{"formula": "WCoFe6", "sg": "Fmmm, #69", "xc": "PBEsol+DMFT", "electronic heat capacity coefficient γ [mJ/(mol K²)]": 55.256}
{"formula": "Ti6O", "sg": "P-31m, #162", "case": "(11-20) biaxial strain, ε = -2.4%", "xc": "PBEsol+DMFT", "electronic heat capacity coefficient γ [mJ/(mol K²)]": 15.505}
{"formula": "PdMn7", "sg": "Fm-3m, #225", "case": "(001) biaxial strain, ε = -3%", "xc": "PBEsol+DMFT", "electronic heat capacity coefficient γ [mJ/(mol K²)]": 64.680}
{"formula": "Co2Ni", "sg": "I4/mmm, #139", "xc": "PBEsol+DMFT", "electronic heat capacity coefficient γ [mJ/(mol K²)]": 49.20}
{"formula": "WPd4", "sg": "I4/m, #87", "xc": "PBEsol+DMFT", "electronic heat capacity coefficient γ [mJ/(mol K²)]": 9.745}
{"formula": "bcc Ru", "xc": "PBEsol+DMFT", "electronic heat capacity coefficient γ [mJ/(mol K²)]": 6.569, "experimental value": "Ru (A3, P63/mmc): Sommerfeld coefficient 2.8 mJ/(mol K²)"}
{"formula": "Ti4RhCo3", "sg": "P4/mmm, #123", "xc": "PBEsol+DMFT", "electronic heat capacity coefficient γ [mJ/(mol K²)]": 38.560}
{"formula": "CoNi2InSb", "sg": "P-6m2, #187", "case": "ε_[1-100] = +1.5%, uniaxial", "xc": "PBEsol+DMFT", "electronic heat capacity coefficient γ [mJ/(mol K²)]": 17.335}
{"formula": "YCo2Ag", "sg": "P4/mmm, #123", "xc": "PBEsol+DMFT", "electronic heat capacity coefficient γ [mJ/(mol K²)]": 55.56}
{"formula": "tetragonal SrCuO2", "xc": "PBEsol+DMFT", "electronic heat capacity coefficient γ [mJ/(mol K²)]": 2.764}
{"formula": "VW2GeSi5", "sg": "Fmm2, #42", "xc": "PBEsol+DMFT", "electronic heat capacity coefficient γ [mJ/(mol K²)]": 8.037}
{"formula": "Mn2SiGe", "sg": "P21", "xc": "PBEsol+DMFT", "electronic heat capacity coefficient γ [mJ/(mol K²)]": 27.068}
{"formula": "Mn3FeV2Al2", "sg": "Fmmm", "xc": "PBEsol+DMFT", "electronic heat capacity coefficient γ [mJ/(mol K²)]": 42.104}
{"formula": "HfTi2O", "case": "(100) slab, thickness: approx. 9 Å, indexing: ordered cell, substitution: Ge for outermost Ti", "xc": "PBEsol+DMFT", "electronic heat capacity coefficient γ [mJ/(mol K²)]": 7.040}
{"formula": "NbMoPtAl5", "sg": "Pmm2", "xc": "PBEsol+DMFT", "electronic heat capacity coefficient γ [mJ/(mol K²)]": 7.568}
{"formula": "Co4PdPt3", "sg": "P-6m2, #187", "xc": "PBEsol+DMFT", "electronic heat capacity coefficient γ [mJ/(mol K²)]": 224.88}